{"compound": "rhombohedral NaBa3BiO6", "space_group": "R-3c, No. 167", "method": "r2SCAN", "bulk over shear modulus": 2.04, "longitudinal sound speed [km/s]": 4.59, "transverse sound speed [km/s]": 2.50, "mean sound speed [km/s]": 2.78, "Debye temperature [K]": 320, "minimum lattice thermal conductivity [W/(m K)]": 0.80}
{"compound": "orthorhombic TbOsB2", "space_group": "Pnma, No. 62", "method": "r2SCAN", "remark": "metallic, and in good metals electrons carry most of the heat", "bulk over shear modulus": 1.60, "longitudinal sound speed [km/s]": 5.67, "transverse sound speed [km/s]": 3.31, "mean sound speed [km/s]": 3.67, "Debye temperature [K]": 471, "minimum lattice thermal conductivity [W/(m K)]": 1.3}